With DFT (r2SCAN), we obtain for Sr3AgGa2 (space group Cmmm, No. 65) an unscreened Drude plasma frequency ħω_p of 4.53 eV, a smallest principal value of unscreened ħω_p of 4.23 eV, a lowest plasmon energy of 10.43 eV, a quasi-static Q_LSPR (−ε_1/ε_2) at 633 nm of 0.85, a solar absorptance of an opaque sample of 33 % and a luminous transmittance T_lum for a 10 nm thin film of 44 %.
Calculations on CaAu2BiSb (space group P21/m, No. 11) with r2SCAN+rVV10 yield an unscreened Drude plasma frequency ħω_p of 2.96 eV, a smallest principal value of unscreened ħω_p of 1.57 eV, a lowest plasmon energy of 11.92 eV, a solar absorptance of an opaque sample of 44 %, a luminous transmittance T_lum for a 10 nm thin film of 20 % and a width of the hyperbolic region of 0.04 eV.
With DFT (r2SCAN), we obtain for RhP (space group Pnma) an unscreened Drude plasma frequency ħω_p of 3.38 eV, a smallest principal value of unscreened ħω_p of 2.72 eV, a lowest plasmon energy of 21.89 eV, a solar absorptance of an opaque sample of 53 %, a luminous transmittance T_lum for a 10 nm thin film of 26 % and a width of the hyperbolic region of 0.00 eV.
With DFT (r2SCAN), we obtain for iridium(IV) selenide (space group C2/m, No. 12) an unscreened Drude plasma frequency ħω_p of 1.99 eV, a smallest principal value of unscreened ħω_p of 1.30 eV, a lowest plasmon energy of 22.18 eV, a solar absorptance of an opaque sample of 55 %, a luminous transmittance T_lum for a 10 nm thin film of 26 % and a width of the hyperbolic region of 0.08 eV.
With DFT (r2SCAN), we obtain for La2Rh3CuAl4 (space group P-4m2) an unscreened Drude plasma frequency ħω_p of 4.29 eV, a smallest principal value of unscreened ħω_p of 3.06 eV, a lowest plasmon energy of 13.82 eV, a quasi-static Q_LSPR (−ε_1/ε_2) at 633 nm of 0.29, a solar absorptance of an opaque sample of 36 % and a luminous transmittance T_lum for a 10 nm thin film of 26 %.
With DFT (r2SCAN), we obtain for Hf4Ru2In5 (space group P2/m) an unscreened Drude plasma frequency ħω_p of 3.31 eV, a smallest principal value of unscreened ħω_p of 2.59 eV, a lowest plasmon energy of 13.61 eV, a quasi-static Q_LSPR (−ε_1/ε_2) at 633 nm of 0.00, a solar absorptance of an opaque sample of 42 % and a luminous transmittance T_lum for a 10 nm thin film of 22 %.
Calculations on BaAg2Sn2 (space group I4/mmm, No. 139) with DFT (r2SCAN) yield an unscreened Drude plasma frequency ħω_p of 5.15 eV, a smallest principal value of unscreened ħω_p of 4.64 eV, a solar absorptance of an opaque sample of 47 %, a luminous transmittance T_lum for a 10 nm thin film of 33 % and a ⟨ε_2^inter⟩ (800–2500 nm) of 10.
With DFT (r2SCAN), we obtain for Mg2InGa5 (space group Pbam) an unscreened Drude plasma frequency ħω_p of 8.53 eV, a smallest principal value of unscreened ħω_p of 8.44 eV, a lowest plasmon energy of 13.14 eV, a quasi-static Q_LSPR (−ε_1/ε_2) at 633 nm of 2.5, a solar absorptance of an opaque sample of 11 % and a luminous transmittance T_lum for a 10 nm thin film of 12 %.
Calculations on WPd6Pt2 (space group C2/m, No. 12) with DFT (r2SCAN) yield an unscreened Drude plasma frequency ħω_p of 3.89 eV, a smallest principal value of unscreened ħω_p of 3.39 eV, a quasi-static Q_LSPR (−ε_1/ε_2) at 633 nm of 0.33, a solar absorptance of an opaque sample of 30 %, a luminous transmittance T_lum for a 10 nm thin film of 11 % and a width of the hyperbolic region of 0.00 eV.
Calculations on SrPd9As2 (space group I41/amd, No. 141) with DFT (r2SCAN) yield an unscreened Drude plasma frequency ħω_p of 3.06 eV, a smallest principal value of unscreened ħω_p of 2.32 eV, a quasi-static Q_LSPR (−ε_1/ε_2) at 633 nm of 0.28, a solar absorptance of an opaque sample of 36 %, a luminous transmittance T_lum for a 10 nm thin film of 22 % and a width of the hyperbolic region of 0.00 eV.
With r2SCAN+rVV10, we obtain for Hg·NH3 (space group Aem2, No. 39) an unscreened Drude plasma frequency ħω_p of 2.26 eV, a smallest principal value of unscreened ħω_p of 0.13 eV, a lowest plasmon energy of 0.92 eV, an onset of interband transitions of 1.88 eV, a width Δ(ħω) of the transparency band above the plasmon of 0.96 eV and a solar absorptance of an opaque sample of 66 %.
Calculations on ScAg6Si2 (space group P4/mmm, No. 123) with DFT (r2SCAN) yield an unscreened Drude plasma frequency ħω_p of 5.08 eV, a smallest principal value of unscreened ħω_p of 4.89 eV, a lowest plasmon energy of 10.58 eV, a quasi-static Q_LSPR (−ε_1/ε_2) at 633 nm of 0.41, a solar absorptance of an opaque sample of 34 % and a luminous transmittance T_lum for a 10 nm thin film of 32 %.
With DFT (r2SCAN), we obtain for Ca2Cu2Ag (space group P4/mbm) an unscreened Drude plasma frequency ħω_p of 4.80 eV, a smallest principal value of unscreened ħω_p of 4.74 eV, a lowest plasmon energy of 9.90 eV, a quasi-static Q_LSPR (−ε_1/ε_2) at 633 nm of 1.6, a solar absorptance of an opaque sample of 29 % and a luminous transmittance T_lum for a 10 nm thin film of 44 %.
Calculations on CaCrAs2 (space group R-3m, No. 166) with DFT (r2SCAN) yield an unscreened Drude plasma frequency ħω_p of 3.24 eV, a smallest principal value of unscreened ħω_p of 1.47 eV, a lowest plasmon energy of 17.06 eV, a solar absorptance of an opaque sample of 57 %, a luminous transmittance T_lum for a 10 nm thin film of 36 % and a width of the hyperbolic region of 0.00 eV.
With DFT (r2SCAN), we obtain for Cr5Al8 (space group R3m) an unscreened Drude plasma frequency ħω_p of 1.51 eV, a lowest plasmon energy of 17.55 eV, a solar absorptance of an opaque sample of 42 %, a luminous transmittance T_lum for a 10 nm thin film of 17 %, a width of the hyperbolic region of 0.00 eV and a ⟨ε_2^inter⟩ (800–2500 nm) of 48.
Calculations on Ta3NbRu2 (space group Cmmm) with DFT (r2SCAN) yield an unscreened Drude plasma frequency ħω_p of 4.25 eV, a smallest principal value of unscreened ħω_p of 3.77 eV, a lowest plasmon energy of 15.52 eV, a solar absorptance of an opaque sample of 38 %, a luminous transmittance T_lum for a 10 nm thin film of 10 % and a width of the hyperbolic region of 0.00 eV.
With DFT (r2SCAN), we obtain for LaMgZn10 (space group Pmmm) an unscreened Drude plasma frequency ħω_p of 5.02 eV, a smallest principal value of unscreened ħω_p of 3.93 eV, a lowest plasmon energy of 12.06 eV, a quasi-static Q_LSPR (−ε_1/ε_2) at 633 nm of 0.28, a solar absorptance of an opaque sample of 32 % and a luminous transmittance T_lum for a 10 nm thin film of 14 %.
With DFT (r2SCAN), we obtain for Zr2TiAgO (space group P4/mmm, No. 123) an unscreened Drude plasma frequency ħω_p of 3.33 eV, a smallest principal value of unscreened ħω_p of 2.54 eV, a lowest plasmon energy of 13.94 eV, a quasi-static Q_LSPR (−ε_1/ε_2) at 633 nm of 0.05, a solar absorptance of an opaque sample of 42 % and a luminous transmittance T_lum for a 10 nm thin film of 25 %.
Calculations on ScNi (space group Cmcm) with DFT (r2SCAN) yield an unscreened Drude plasma frequency ħω_p of 4.51 eV, a smallest principal value of unscreened ħω_p of 3.07 eV, a lowest plasmon energy of 11.71 eV, a quasi-static Q_LSPR (−ε_1/ε_2) at 633 nm of 0.05, a solar absorptance of an opaque sample of 41 % and a luminous transmittance T_lum for a 10 nm thin film of 25 %.
With DFT (r2SCAN), we obtain for Y3PdPt2Sn3 (space group P-62m, No. 189) an unscreened Drude plasma frequency ħω_p of 3.14 eV, a smallest principal value of unscreened ħω_p of 2.60 eV, a lowest plasmon energy of 14.44 eV, a solar absorptance of an opaque sample of 47 %, a luminous transmittance T_lum for a 10 nm thin film of 26 % and a width of the hyperbolic region of 0.00 eV.
Calculations on Y3Rh2IrSn3 (space group P-62m, No. 189) with DFT (r2SCAN) yield an unscreened Drude plasma frequency ħω_p of 3.26 eV, a smallest principal value of unscreened ħω_p of 2.94 eV, a lowest plasmon energy of 14.50 eV, a solar absorptance of an opaque sample of 49 %, a luminous transmittance T_lum for a 10 nm thin film of 25 % and a width of the hyperbolic region of 0.00 eV.
With DFT (r2SCAN), we obtain for La3Zn2Ge4 (space group C2/m, No. 12) an unscreened Drude plasma frequency ħω_p of 2.45 eV, a smallest principal value of unscreened ħω_p of 1.92 eV, a lowest plasmon energy of 13.74 eV, a solar absorptance of an opaque sample of 47 %, a luminous transmittance T_lum for a 10 nm thin film of 22 % and a width of the hyperbolic region of 0.00 eV.
Calculations on Zr2Pd4Al3 (space group C2/m, No. 12) with DFT (r2SCAN) yield an unscreened Drude plasma frequency ħω_p of 3.08 eV, a smallest principal value of unscreened ħω_p of 2.87 eV, a lowest plasmon energy of 14.32 eV, a solar absorptance of an opaque sample of 47 %, a luminous transmittance T_lum for a 10 nm thin film of 32 % and a width of the hyperbolic region of 0.00 eV.
With DFT (r2SCAN), we obtain for Hf4AuZn (space group P4/mmm) an unscreened Drude plasma frequency ħω_p of 3.43 eV, a smallest principal value of unscreened ħω_p of 2.79 eV, a lowest plasmon energy of 15.73 eV, a solar absorptance of an opaque sample of 45 %, a luminous transmittance T_lum for a 10 nm thin film of 22 % and a width of the hyperbolic region of 0.00 eV.